Computed values

Compound & Symmetry & Method & Remark & Result & experiment \\
\hline
TlCs$_2$F$_5$ & C2/m, monoclinic & r2SCAN meta-GGA & - & energy above hull 0.0 meV/atom; cohesive energy 3.56 eV/atom; density 5.62 g/cm³; formation energy with spin-orbit coupling -2.564 eV/atom & - \\
Ag$_2$TmTbO$_4$ & P-3m1, trigonal & r2SCAN meta-GGA & 4f levels left out & energy above hull 7 meV/atom; density 7.78 g/cm³ & - \\
Ag$_3$RbSeS & C2/m, monoclinic & r2SCAN meta-GGA & - & energy above hull 0.0 meV/atom; cohesive energy 2.99 eV/atom; density 5.97 g/cm³ & - \\
CaSO$_3$ & P2$_1$/m, monoclinic & r2SCAN meta-GGA & - & energy above hull 101 meV/atom; cohesive energy 5.01 eV/atom; density 3.18 g/cm³ & - \\
C12H12BiBr3N2 & P-1 & r²SCAN+rVV10 & - & energy above hull 172 meV/atom; cohesive energy 4.72 eV/atom; density 2.75 g/cm³; formation energy with spin-orbit coupling -0.134 eV/atom & - \\
Ti$_2$Mn$_3$Li$_3$O$_{10}$ & P-1, triclinic & r²SCAN+U & - & energy above hull 55 meV/atom; density 3.95 g/cm³ & - \\
Ba$_3$SiSe$_5$ & Pnma, orthorhombic & r²SCAN+rVV10 & - & energy above hull 0.0 meV/atom; cohesive energy 4.65 eV/atom; density 5.10 g/cm³ & density 5.035 g/cm³ (orthorhombic, calculated from X-ray cell) \\
CoLiCsSe$_2$ & I-4m2, tetragonal & r²SCAN+rVV10 & - & energy above hull 0.0 meV/atom; cohesive energy 3.61 eV/atom; density 4.79 g/cm³ & - \\